Simulation summary

[DFT-PBEsol] Hf2Sn2O [P-3m1]: volume of the conventional unit cell = 96.64 Å³, number of formula units Z = 1
[r2SCAN+U] Cr3F8 [Pm]: unit cell volume = 303.4 Å³, number of atoms in the cell = 22, volume per atom = 13.79 Å³
[HSE06+D3(BJ)] SnBr2I2 [C2/c]: cell volume = 779.0 Å³, number of atoms in the cell = 20
[r2SCAN+rVV10] RhC2O5 [P21/c]: cell volume (Z = 4) = 380.8 Å³, volume per atom = 11.90 Å³
[HSE12] CaCdGa3 [I-4m2]: cell volume V (Z = 2) = 212.2 Å³
[DFT-HSE06] PbSnO3 (lead metastannate) [R-3] (remark: doubtful: it relaxed to a cell whose proportions differ from the given one's by over 8%): cell volume (hexagonal axes) = 580.2 Å³, number of atoms in the cell = 30, volume per atom = 19.34 Å³
[DFT-r2SCAN] Pt2CoAl2 [I4/mmm]: volume of the conventional unit cell (Z = 2) = 142.6 Å³, volume per atom = 14.26 Å³
[DFT-r2SCAN] bcc chromium: conventional cell volume (2 atoms) = 22.40 Å³
[DFT-PBE] NaLi5Sb2 [P3m1]: volume of the unit cell = 171.9 Å³, number of formula units Z = 1
[r2SCAN+rVV10] K2Y2UTe6 [C2/m]: cell volume V = 830.7 Å³, number of atoms in the cell = 22, volume per atom = 37.76 Å³
[DFT-PBEsol] InGa2Se4 [P-42m]: unit cell volume (Z = 1) = 188.1 Å³
[PET-OMat-S (machine-learned potential)] Cu2HgTiS4 [I-42m]: unit cell volume = 329.6 Å³, number of atoms in the cell = 16, volume per atom = 20.60 Å³
[MACE-MPA-0 (machine-learned potential)] LiNbO3 (lithium niobate) [C2/c]: unit-cell volume = 504.2 Å³, number of atoms in the cell = 40
[DFT-r2SCAN] MgHg2Zn4O7 [R3m]: volume of the conventional unit cell (hexagonal axes) = 552.0 Å³, number of atoms in the cell = 42
[r2SCAN+rVV10] Cs3BiSe4 [P2_1/c]: unit cell volume (32 atoms) = 1233 Å³
[DFT-PBEsol] ilmenite cadmium metastannate [R-3]: cell volume V (hexagonal axes) = 391.8 Å³, number of atoms in the cell = 30
[DFT-r2SCAN] Sc2Se3 [R-3c]: unit cell volume (hexagonal axes) = 728.4 Å³, number of formula units Z = 6
[DFT-r2SCAN] zinc-blende indium phosphide [F-43m]: unit cell volume = 206.1 Å³, number of formula units Z = 4
[HSE06+D3] Bi2Se2IBr [Pm]: unit cell volume = 208.0 Å³, number of formula units Z = 1, volume per atom = 34.66 Å³
[vdW-DF-cx] BaHfN2 [P4/nmm]: cell volume V (8 atoms) = 141.8 Å³
[PET-OMat-S (machine-learned potential)] InAlGa2As2Sb2 [Cm]: cell volume V = 452.3 Å³, number of formula units Z = 2
[DFT-r2SCAN] MgTaCo2 [P4/mmm]: volume of the unit cell (4 atoms) = 57.29 Å³
[DFT-PBE] Mo12NiSi3 [Pmmm]: volume of the conventional unit cell = 235.5 Å³, number of formula units Z = 1
[DFT-r2SCAN] Sc2Ni3Zn4 [Fmmm]: cell volume V = 514.1 Å³, number of atoms in the cell = 36